Simulation summary

Task: estimate the r2SCAN+SOC result for Ag4BaSb2 [P42/mnm].
Answer: density of states within about 0.4 eV of the Fermi energy 0.213 states/eV per atom